DFT results

In4SnS8 (No. 160), temperature: 600, carriers: holes, doping: 19 by r2SCAN meta-GGA => hole mobility μ_h at 600 K along the second-highest-mobility axis (AMSET) 1 cm²/Vs, POP share of the total hole scattering rate at 600 K (pure crystal) 84 %, intrinsic hole–polar-phonon scattering rate at 600 K 383.1 per ps, hole drift mobility μ computed using AMSET at a carrier density of 10¹⁹ cm⁻³ and 600 K 1 cm²/Vs, AMSET electrical conductivity at 600 K for a hole concentration of 10¹⁹ cm⁻³ 2 S/cm, p-type PF_max (AMSET, best axis, 600 K) 7.8 μW/(cm K²)